- SrTiN2 [P4/nmm, tetragonal], point defect N_i: HSE06 hybrid DFT (1+/0) level relative to the valence band maximum 0.80 eV, (1+/0) level's depth below the conduction band minimum 1.16 eV
- Y3PdAl3Si2 [P-62m, hexagonal]: GGA-PBEsol ΔHf -0.9 eV atom⁻¹
- CaMgAg2 [P4/mmm, tetragonal]: r2SCAN meta-GGA L* value 91, CIE 1976 a* coordinate -2, CIELAB b* 1, chroma in the CIE L*a*b* colour space 2
- Na3NbSe4 [I-43m]: r2SCAN meta-GGA harmonic average of the effective mass of holes over crystal directions 0.673 mₑ
- CaTlBr3 [P2_1/m, monoclinic], two-dimensional structure, 2 layers thick: HSE06 hybrid DFT surface ionization energy 7.0 eV
- CuCd2Cl6 [C2/m]: r2SCAN+rVV10 shifted to the HSE06 gap refractive index (589 nm, 15° from c) 1.92, RI at 589 nm (vibration direction 29° from a) 1.99, refractive index nb at 589 nm 2.00
- Ba3MgSb2O9 [P-3m1, trigonal]: HSE06 hybrid DFT computed minimum direct band gap 2.54 eV, computed electronic band gap Eg with SOC included 2.43 eV, computed direct band gap with SOC 2.50 eV
- Tm2Ni2In [P4/mbm, tetragonal]: linear response in r2SCAN EPC constant λ 0.35
- CaLaZn2Ga2 [P-3m1, trigonal]: r2SCAN meta-GGA Bader partial charge averaged over Ca sites 1.39 e, Bader partial charge averaged over La sites 1.41 e, Bader partial charge averaged over Zn sites -0.51 e, Bader partial charge averaged over Ga sites -0.89 e
- Sr3Pd2Ga9 [Immm, orthorhombic]: r2SCAN meta-GGA distance between the nearest palladium and gallium atoms 2.58 angstrom, closest Ga–Ga contact distance 2.65 angstrom, distance between the nearest strontium and gallium atoms 3.18 angstrom
- Ni2Pt [C2/m, monoclinic]: r2SCAN with spin–orbit coupling total spin magnetisation (μ₀M_spin) 0.62 T
- CrAlGa3 [R-3m, rhombohedral]: SCAN (remark: doubtful) electronic DOS in a window of about ±0.4 eV centered on the Fermi energy 0.182 states/eV per atom
- neodymium oxyselenide [P-3m1, trigonal]: r2SCAN shifted to the HSE06 gap (remark: 4f levels left out) photon energy at which the direct absorption coefficient reaches 1 μm⁻¹ 4.08 eV, computed onset–gap separation (E_onset − E_gap) 0.95 eV, photon energy at which the direct absorption coefficient reaches 10 μm⁻¹ 4.57 eV, direct absorption coefficient at 589 nm 0.00 per μm, theoretical maximum power conversion efficiency of a 0.5 μm thick solar cell from direct absorption 0.0 %
- zinc-blende ZnS, point defect H_i: HSE06 hybrid DFT metastable (1+/0) level relative to the valence band maximum 2.72 eV, metastable (1+/0) level's depth below the conduction band minimum 0.65 eV, metastable (0/1-) level relative to the valence band maximum 1.68 eV, metastable (0/1-) level's depth below the conduction band minimum 1.69 eV
- NH4K5Zn4Sn5S17 [I-4m2], (100) surface, ending in S over 2 K, Sn and ZnS5: r2SCAN+rVV10 directionally averaged tensile surface stress 0.0 N/m
- C12H18O2 [P-1, triclinic]: r2SCAN+rVV10 ΔHf -0.2 eV atom⁻¹